Calculated properties

PBEsol gives monoclinic TaBiBa2O6 a shortest center-to-vertex distance in the O coordination polyhedron of 1.996 angstrom and a maximum first-shell bond length around oxygen of 1.996 angstrom.